First-principles data

[r2SCAN+U+rVV10] Al3CuO9Si2 in Cm, monoclinic: total spin moment = 0.00 μB/formula unit
[r2SCAN] Mg2OS in Pmmn, orthorhombic: total spin moment = 0.00 μB/formula unit
[r2SCAN] Ba4NO13Ti6 in Fmm2, orthorhombic: total spin moment = 0.00 μB/formula unit
[r2SCAN] Al6GaIn17O36 in P1, triclinic: total spin moment = 0.00 μB/formula unit
[r2SCAN] O7Sr2TaV in Cmcm, orthorhombic: total spin moment = 0.00 μB/formula unit
[rev-vdW-DF2] (HClO)(Cl2)·H2O in Cm: total spin moment = 0.00 μB/formula unit
[r2SCAN] Be3GaTi2 in P63/mmc, hexagonal (remark: the magnetic order is undecided): total spin moment = 2.5 μB/formula unit
[r2SCAN] H5Ir2Mg3 in Cm, monoclinic: total spin moment = 0.00 μB/formula unit
[r2SCAN] Ni2PtF8 in C2/m (remark: not the ground state): total spin moment = 4.00 μB/formula unit
[r2SCAN] ThRu2As2 in I4/mmm: total spin moment = 0.00 μB/formula unit
[r2SCAN] ZrTi2O in Cmmm: total spin moment = 0.00 μB/formula unit
[r2SCAN+rVV10] Cu3In2GaSe6 in C2: total spin moment = 0.00 μB/formula unit
[r2SCAN+U] low-temperature 2H-barium manganese trioxide: total spin moment = 0.00 μB/formula unit
[r2SCAN] NSnY3 in Pm-3m, cubic: total spin moment = 0.00 μB/formula unit
[optB88-vdW] IrRu in Pm-3m, cubic (remark: another spin order may be lower): total spin moment = 0.82 μB/formula unit
[HSE06] CaMgSe2 in P3m1, trigonal: total spin moment = 0.00 μB/formula unit
[PBE+U] GdMn3O7Sr2 in Pmmm, orthorhombic (remark: another spin order may be lower): total spin moment = 19.99 μB/formula unit
[r2SCANh] O32TeTi15 in Pm, monoclinic: total spin moment = 0.00 μB/formula unit
[r2SCAN+rVV10] Be2GaLiSe4 in I-4, tetragonal: total spin moment = 0.00 μB/formula unit
[PBEsol] Mn3Pb in P63/mmc, hexagonal (remark: another spin order may be lower): total spin moment = 4.85 μB/formula unit
[HSE06] AuBi11LaO28Ta3 in P1, triclinic: total spin moment = 0.00 μB/formula unit
[r2SCAN] yttrium sesquisulfide in P-4m2, tetragonal: total spin moment = 0.00 μB/formula unit
[r2SCAN] Na3Li3Zn2NiO6 in P31m (remark: another spin order may be lower): total spin moment = 2.00 μB/formula unit
[PBEsol] Cu12AsSe3S2 in P-1: total spin moment = 0.00 μB/formula unit
[r2SCAN] CuNiRh2Te2 in P-4m2, tetragonal: total spin moment = 0.00 μB/formula unit
[PBE+U] F5FeNa2 in C2/c, monoclinic: total spin moment = 0.00 μB/formula unit
[r2SCAN+rVV10] Na3Te4U in P2/c, monoclinic: total spin moment = 0.00 μB/formula unit
[r2SCAN+rVV10] SnTeU in P4/nmm, tetragonal: total spin moment = 0.00 μB/formula unit
[r2SCANh] delafossite copper(I) ferrite in R-3m, rhombohedral: total spin moment = 0.00 μB/formula unit
[r2SCAN] CuGeS7Y3 in P63, hexagonal: total spin moment = 0.00 μB/formula unit
[r2SCAN+rVV10] Br8K4Tl3 in C2/m, monoclinic: total spin moment = 0.25 μB/formula unit
[r2SCAN] CuSb2Sc6 in P-62m, hexagonal: total spin moment = 5.34 μB/formula unit